WC run on HfWMn4 (F-43m) finished: density of states within about 0.2 eV of the Fermi energy = 1.627 states/eV per atom
DFT-LDA run on Zr4GaSi (I422), under 1.5 GPa finished: density of states within about 0.2 eV of the Fermi energy = 0.775 states/eV per atom
PBEsol+SOC run on PtPdAg4 (Pmmm) finished: density of states within about 0.2 eV of the Fermi energy = 0.347 states/eV per atom
DFT (PBEsol) run on YCuO3 (R-3c) finished: density of states within about 0.2 eV of the Fermi energy = 0.251 states/eV per atom